compound	theory	D_ZFS [MHz]	transverse ZFS E [MHz]
NV⁻ in 3C-SiC with back C at (−1.1, −2, −2)% strain	PBE spin-spin tensor	2128	449